With r2SCAN+U, we obtain for orthorhombic manganese orthovanadate a m(V) of 0.08 μ_B.
Calculations on LiCa2HgF8 (P-1) with r2SCAN yield a m(Hg) of 0.32 μ_B.
Calculations on lanthanum magnesium niobium oxide (La2MgNbO6) (P2_1/c) with r2SCAN yield a m(La) of 0.03 μ_B and a m(Nb) of 0.39 μ_B.
With r2SCAN, we obtain for strontium nickel iridium antimonide (Sr2Ni3IrSb4) (P-4m2) a m(Ir) of 0.05 μ_B.
Calculations on lanthanum americium nitride (LaAm4N5) (I4/m) with r2SCAN yield a m(La) of 0.08 μ_B and a m(Am) of 5.47 μ_B.
Calculations on scandium manganese aluminum boride (Sc2Mn5AlB2) (P4/mbm) with r2SCAN yield a m(Sc) of -0.35 μ_B, a m(Al) of -0.11 μ_B and a m(B) of -0.25 μ_B.
Calculations on NiPt4Ag (P4/mmm) with r2SCAN yield a m(Ni) of 1.09 μ_B.
Calculations on the Zr-W-Fe compound ZrW2Fe9 (R-3m) with r2SCAN yield a m(Zr) of -0.46 μ_B and a m(W) of -0.12 μ_B.
With r2SCAN, we obtain for radium technetium phosphide (RaTc2P2) (I4/mmm) a m(Tc) of 0.28 μ_B.
With r2SCAN+U, we obtain for Sr2La3CuFe4O15 (R-3m) a m(Cu) of -0.82 μ_B.
Calculations on gadolinium yttrium iron oxide (GdY3Fe4O12) (Pm) with r2SCAN+U yield a m(Gd) of 6.85 μ_B.
Calculations on Cs4UBr7 (C2/m) with r2SCAN+U yield a m(U) of 2.76 μ_B.